[r2SCAN] Zr5NiSb3 (P63/mcm), (0001) surface, ending in ZrNi (out of Zr2Ni) over Zr3Sb3: work function = 3.43 eV
[r2SCAN] Pt4Zn3Al (I4/mmm), (101) face, terminated by half a layer of Zn, with Pt, Zn, Pt and Zn beneath: work function = 4.62 eV
[r2SCAN] InAsTe3 (P21/m), (102) face: work function = 4.71 eV
[HSE06] alpha-tungsten diphosphide, (100) face, 11.1 Å film: work function = 4.80 eV
[r2SCAN] CaHg2 (P6/mmm), (0001) surface, ending in half a plane of Hg over Ca: work function = 3.66 eV
[r2SCAN] DyNiSb2 (P4/nmm), (001) surface, ending in Dy over Sb: work function = 2.80 eV
[r2SCAN] CeCo3B2 (P6/mmm), (0001) face, CeB2-terminated, with 3 Co beneath: work function = 2.30 eV
[r2SCAN] Na2MgPd2 (I4/mmm), (001) face: work function = 2.64 eV
[r2SCAN] NdPt5 (P6/mmm), (0001) surface, ending in 3 Pt over NdPt2: work function = 5.46 eV
[r2SCAN+SOC] TiMo2 (I4/mmm), (110) face, 6.6 Å film: work function = 4.63 eV
[r2SCAN] δ-U2Ti, (0001) face: work function = 3.40 eV
[r2SCAN] ScZr2Cu3Al3 (Amm2), (010) face, Al-terminated, with Cu beneath: work function = 4.56 eV
[PBEsol] HfZrCTe (P-3m1), (11-20) face, 8.7 Å film: work function = 3.95 eV
[r2SCAN] ThMg2 (Fd-3m), (210) face: work function = 3.42 eV
[r2SCAN] BaAu3In3 (Pmmn), (100) face: work function = 3.75 eV
[r2SCAN] C15 YIr2, (110) face, terminated by half a layer of Ir, with YIr beneath: work function = 4.16 eV
[r2SCAN] Ir3Si (I4/mcm), (101) face, Ir-terminated, with IrSi beneath: work function = 5.09 eV
[r2SCAN] BaZn2Al2 (I4/mmm), (001) face, Ba-terminated, with Zn beneath: work function = 2.29 eV
[PBEsol] Au2CuSn3 (P6322), (11-20) surface, 3.7 Å film: work function = 4.41 eV
[WC] RbK2PtO4 (I-4m2), (100) surface, 9.5 Å film: work function = 4.26 eV
[r2SCAN] ScFe3Si2 (P6/mmm), (30-31) face: work function = 3.99 eV
[r2SCAN] Fe6BC (Pmc21), (210) face: work function = 4.41 eV
[HSE06+D3(BJ)] V2S (P4/nmm), two-dimensional (2D) nanosheet, 2 layers: work function = 4.30 eV
[r2SCAN] Ag2PO4 (Fddd), (010) surface, ending in 2 O over Ag: work function = 6.81 eV
[HSE06] Sc2RuCo (P4/mmm), (110) face, 4.4 Å film: work function = 3.44 eV
[PBEsol] WRh (P4/mmm), (101) face, 8.9 Å film: work function = 5.18 eV
[HSE06] Cu2Zn3 (Fdd2), (100) face, 8.7 Å film: work function = 4.53 eV
[r2SCAN] YMnRuGe2 (I-4m2), (103) face, Ru-terminated, with Ge beneath: work function = 4.36 eV
[r2SCAN] Ni3Pt7 (C2/m), (310) surface: work function = 5.18 eV
[r2SCAN] Er5Au2Bi (I4/mcm), (101) face, terminated by half a layer of Er, with Er and Au beneath: work function = 2.95 eV
[r2SCAN] PdAuSe4 (P2/m), (10-1) face, terminated by half a layer of Pd, with Se beneath: work function = 5.38 eV
[PBEsol] ordered Hf0.8Zr0.2S1.6Te0.4, neutral point defect V_S (site 2 of 4) in a sheet, 30-atom cell: work function = 4.85 eV